Computed values

monoclinic Sr₄Ga(CN₂)N₃(001) (space group P2₁/c), terminated by 2 Sr over N by r²SCAN => empty surface states below conduction bottom 1.65 eV, tensile surface stress averaged over directions -0.9 N/m